## rhombohedral FeO$_{11}$P$_{3}$Si [R$\bar{3}$c], evaluated at temperature T = 300 K
r2SCAN+U results
phonon thermal conductivity: 4.0 W m⁻¹ K⁻¹
isotopically pure κ$_{ph}$: 4.0 W m⁻¹ K⁻¹
κ$_{ph}$ with boundary scattering for 100 nm grains: 2.9 W m⁻¹ K⁻¹
lattice thermal diffusivity: 1.9 mm²/s
isochoric volumetric heat capacity: 2.07 MJ/(m³ K)
heat-capacity-weighted anharmonic phonon linewidth as a percentage of frequency: 1.6

## orthorhombic Ba$_{2}$GeO$_{4}$ [Pnma], evaluated at temperature T = 600 K
DFT-r2SCAN results
phonon thermal conductivity: 1.0 W m⁻¹ K⁻¹
isotopically pure κ$_{ph}$: 1.0 W m⁻¹ K⁻¹
κ$_{ph}$ with boundary scattering for 100 nm grains: 0.93 W m⁻¹ K⁻¹
lattice thermal diffusivity: 0.52 mm²/s
isochoric volumetric heat capacity: 1.98 MJ/(m³ K)
heat-capacity-weighted anharmonic phonon linewidth as a percentage of frequency: 7.9

## tetragonal GaHf$_{2}$Pd$_{2}$Sb [I$\bar{4}$2d], evaluated at temperature T = 600 K
DFT-r2SCAN results
κ$_{L}$ along a: 4.9 W m⁻¹ K⁻¹
b-axis lattice thermal conductivity: 4.9 W m⁻¹ K⁻¹
lattice thermal conductivity along the c axis: 4.7 W m⁻¹ K⁻¹

## rhombohedral As$_{4}$CdIn$_{4}$S [R3m], evaluated at temperature T = 300 K
r2SCAN+rVV10 results
phonon thermal conductivity: 14 W m⁻¹ K⁻¹
isotopically pure κ$_{ph}$: 15 W m⁻¹ K⁻¹
κ$_{ph}$ with boundary scattering for 100 nm grains: 5.3 W m⁻¹ K⁻¹
lattice thermal diffusivity: 10 mm²/s
isochoric volumetric heat capacity: 1.42 MJ/(m³ K)
heat-capacity-weighted anharmonic phonon linewidth as a percentage of frequency: 1.0

## orthorhombic BaGd$_{2}$Te$_{4}$ [Pnma], evaluated at temperature T = 600 K
r2SCAN+rVV10 results
phonon thermal conductivity: 0.80 W m⁻¹ K⁻¹
isotopically pure κ$_{ph}$: 0.80 W m⁻¹ K⁻¹
κ$_{ph}$ with boundary scattering for 100 nm grains: 0.69 W m⁻¹ K⁻¹
lattice thermal diffusivity: 0.70 mm²/s
isochoric volumetric heat capacity: 1.15 MJ/(m³ K)
heat-capacity-weighted anharmonic phonon linewidth as a percentage of frequency: 3.2

## Mg2VO3 [Immm], at 600 K
r2SCAN+U results
phonon thermal conductivity: 15 W m⁻¹ K⁻¹
isotopically pure κ$_{ph}$: 15 W m⁻¹ K⁻¹
κ$_{ph}$ with boundary scattering for 100 nm grains: 10 W m⁻¹ K⁻¹
lattice thermal diffusivity: 3.8 mm²/s
isochoric volumetric heat capacity: 4.02 MJ/(m³ K)
heat-capacity-weighted anharmonic phonon linewidth as a percentage of frequency: 1.8

## orthorhombic LaPS [Pnma], evaluated at temperature T = 300 K
DFT-r2SCAN results
phonon thermal conductivity: 5.1 W m⁻¹ K⁻¹
isotopically pure κ$_{ph}$: 5.2 W m⁻¹ K⁻¹
κ$_{ph}$ with boundary scattering for 100 nm grains: 3.4 W m⁻¹ K⁻¹
lattice thermal diffusivity: 3.2 mm²/s
isochoric volumetric heat capacity: 1.62 MJ/(m³ K)
heat-capacity-weighted anharmonic phonon linewidth as a percentage of frequency: 1.0

## orthorhombic AlBiS$_{5}$Sr$_{2}$ [Cmc2$_{1}$], evaluated at temperature T = 600 K
DFT-r2SCAN results
κ$_{L}$ along a: 1.4 W m⁻¹ K⁻¹
b-axis lattice thermal conductivity: 0.56 W m⁻¹ K⁻¹
lattice thermal conductivity along the c axis: 0.56 W m⁻¹ K⁻¹

## orthorhombic Al$_{2}$Ba$_{3}$P$_{4}$ [Pnma], evaluated at temperature T = 600 K
r2SCAN+rVV10 results
κ$_{L}$ along a: 0.85 W m⁻¹ K⁻¹
b-axis lattice thermal conductivity: 1.2 W m⁻¹ K⁻¹
lattice thermal conductivity along the c axis: 0.96 W m⁻¹ K⁻¹

## Ba2HfTe2S2 [I4/mmm], at 300 K
r2SCAN+rVV10 results
κ$_{L}$ along a: 3.7 W m⁻¹ K⁻¹
b-axis lattice thermal conductivity: 3.7 W m⁻¹ K⁻¹
lattice thermal conductivity along the c axis: 1.6 W m⁻¹ K⁻¹

## orthorhombic RhS$_{3}$Sb [Pnma], evaluated at temperature T = 300 K
DFT-r2SCAN results
κ$_{L}$ along a: 2.3 W m⁻¹ K⁻¹
b-axis lattice thermal conductivity: 11 W m⁻¹ K⁻¹
lattice thermal conductivity along the c axis: 2.0 W m⁻¹ K⁻¹

## rhombohedral NaS$_{2}$Tb [R$\bar{3}$m], evaluated at temperature T = 600 K
DFT-r2SCAN results
κ$_{L}$ along a: 2.4 W m⁻¹ K⁻¹
b-axis lattice thermal conductivity: 2.4 W m⁻¹ K⁻¹
lattice thermal conductivity along the c axis: 1.0 W m⁻¹ K⁻¹